DFT results

With PET-OMAD-S (machine-learned potential), we obtain for Mg2CdBN3 [#194] (constrained to the Mg2ZnBN3 lattice) an elastic stiffness coefficient c11 of 229.8 GPa, an elastic stiffness coefficient c12 of 229.3 GPa, an elastic stiffness coefficient c13 of 81.78 GPa, an elastic stiffness coefficient c33 of 271.2 GPa and an elastic stiffness coefficient c44 of 5.12 GPa.

Calculations on KZn4Bi3 [#123] with PET-OMat-S (machine-learned potential) yield an elastic stiffness coefficient c11 of 33.93 GPa, an elastic stiffness coefficient c12 of 4.01 GPa, an elastic stiffness coefficient c13 of 13.51 GPa, an elastic stiffness coefficient c33 of 19.78 GPa and an elastic stiffness coefficient c44 of -10.31 GPa.

With r²SCAN+D4, we obtain for Mg7Si4O14(OH)2 [#5] (remark: in the model cell's axes, which needn't be the real crystal's) an elastic stiffness coefficient c11 of 273 GPa, an elastic stiffness coefficient c12 of 69.1 GPa, an elastic stiffness coefficient c13 of 91.6 GPa, an elastic stiffness coefficient c33 of 297 GPa, an elastic stiffness coefficient c44 of 95.3 GPa and an elastic stiffness coefficient c66 of 89.8 GPa.

With SevenNet-l3i5 (machine-learned potential), we obtain for Zr8Mo [I4/mmm] (remark: doubtful: it relaxed to a cell whose proportions differ from the given one's by over 8%) an elastic stiffness coefficient c11 of 2.71 GPa, an elastic stiffness coefficient c12 of 188.3 GPa, an elastic stiffness coefficient c13 of 73.17 GPa, an elastic stiffness coefficient c33 of 114.9 GPa and an elastic stiffness coefficient c44 of 25.33 GPa.